r²SCAN+rVV10 run on NaNpCl4 (Imma) finished: nearest neighbours (Np–Cl) = 2.70 Å, nearest neighbours (Na–Cl) = 2.73 Å
r2SCAN meta-GGA run on Hf₂Ni (C2/m, No. 12) finished: nearest neighbours (Ni–Ni) = 2.54 Å, nearest neighbours (Hf–Ni) = 2.57 Å
r2SCAN meta-GGA run on SrYAgS₃ (C2/m, No. 12) finished: nearest neighbours (Ag–S) = 2.52 Å, nearest neighbours (Y–S) = 2.75 Å, nearest neighbours (Sr–S) = 3.00 Å
r²SCAN+rVV10 run on RaP3 (C2/m) finished: nearest neighbours (P–P) = 2.19 Å, nearest neighbours (Ra–P) = 3.31 Å
r2SCAN meta-GGA run on LiTcO4 (P-1) finished: nearest neighbours (Tc–O) = 1.69 Å, nearest neighbours (Li–O) = 2.00 Å
r²SCAN+rVV10 run on Na2USb2S6 (C2/m) finished: nearest neighbours (U–S) = 2.67 Å, nearest neighbours (Sb–S) = 2.68 Å, nearest neighbours (Na–S) = 2.88 Å
r²SCAN+rVV10 run on SrSe3 (Aea2) finished: nearest neighbours (Se–Se) = 2.37 Å, nearest neighbours (Sr–Se) = 3.13 Å
r²SCAN+rVV10 run on K₃H₂At₃ (P1̄, No. 2) finished: nearest neighbours (H–H) = 0.75 Å, nearest neighbours (K–H) = 2.78 Å, nearest neighbours (H–At) = 3.09 Å, nearest neighbours (K–At) = 3.55 Å
r2SCAN meta-GGA run on Mg₅VRh₆ (Cmmm, No. 65) finished: nearest neighbours (V–Rh) = 2.55 Å, nearest neighbours (Mg–Rh) = 2.60 Å
r2SCAN meta-GGA run on Ba₂GdNpO₆ (Fm3̄m, No. 225) finished: nearest neighbours (Np–O) = 2.13 Å, nearest neighbours (Gd–O) = 2.26 Å, nearest neighbours (Ba–O) = 3.10 Å
r2SCAN meta-GGA run on CuAuSi (Fmmm, No. 69) finished: nearest neighbours (Cu–Cu) = 2.34 Å, nearest neighbours (Cu–Si) = 2.44 Å, nearest neighbours (Au–Si) = 2.48 Å
r2SCAN meta-GGA run on Y₂PdZn₅ (Cmcm, No. 63) finished: nearest neighbours (Zn–Zn) = 2.47 Å, nearest neighbours (Pd–Zn) = 2.52 Å, nearest neighbours (Y–Zn) = 2.99 Å, nearest neighbours (Y–Pd) = 3.03 Å
r²SCAN+rVV10 run on C₆H₃O₂NCl₂ (P1̄, No. 2) finished: nearest neighbours (C–H) = 1.08 Å, nearest neighbours (O–N) = 1.22 Å, nearest neighbours (C–C) = 1.38 Å, nearest neighbours (C–Cl) = 1.72 Å
r²SCAN+rVV10 run on Cs₃PaPu₂Se₆ (C2/m, No. 12) finished: nearest neighbours (Pa–Se) = 2.90 Å, nearest neighbours (Pu–Se) = 2.98 Å, nearest neighbours (Cs–Se) = 3.57 Å
r2SCAN meta-GGA run on TaW₄Ge₂Si₈ (I4/mmm, No. 139) finished: nearest neighbours (Si–Si) = 2.57 Å, nearest neighbours (W–Si) = 2.60 Å, nearest neighbours (Ge–Si) = 2.68 Å, nearest neighbours (Ta–Ge) = 2.69 Å
r2SCAN meta-GGA run on HfMn₂Co₉ (R3̄m, No. 166) finished: nearest neighbours (Co–Co) = 2.32 Å, nearest neighbours (Mn–Co) = 2.71 Å, nearest neighbours (Hf–Co) = 2.73 Å
r2SCAN meta-GGA run on InGa₂CrSe₆ (C2/c, No. 15) finished: nearest neighbours (Ga–Se) = 2.38 Å, nearest neighbours (Cr–Se) = 2.56 Å, nearest neighbours (In–Se) = 2.70 Å
r²SCAN+U+rVV10 run on FeZrI6 (P-31m) finished: nearest neighbours (Fe–I) = 2.84 Å, nearest neighbours (Zr–I) = 2.86 Å
r²SCAN+rVV10 run on Rb₅Au₂OCl (Immm, No. 71) finished: nearest neighbours (Rb–O) = 2.63 Å, nearest neighbours (Rb–Au) = 3.38 Å, nearest neighbours (Rb–Cl) = 3.72 Å
r2SCAN meta-GGA run on TiFe₆P₄ (P6̄m2, No. 187) finished: nearest neighbours (Fe–P) = 2.15 Å, nearest neighbours (Ti–P) = 2.66 Å
r2SCAN meta-GGA run on V15Au (Pmmm) finished: nearest neighbours (V–V) = 2.32 Å, nearest neighbours (V–Au) = 2.68 Å
r2SCAN meta-GGA run on Mg₁₄TiCu (Amm2, No. 38) finished: nearest neighbours (Mg–Cu) = 2.92 Å, nearest neighbours (Mg–Mg) = 2.96 Å, nearest neighbours (Mg–Ti) = 3.00 Å
r²SCAN+rVV10 run on CsAlGeSe₃ (Cmcm, No. 63) finished: nearest neighbours (Al–Se) = 2.34 Å, nearest neighbours (Ge–Se) = 2.80 Å, nearest neighbours (Cs–Se) = 3.63 Å
r²SCAN+rVV10 run on Ge2Sb2Se5 (P-3m1) finished: nearest neighbours (Ge–Se) = 2.61 Å, nearest neighbours (Sb–Se) = 2.78 Å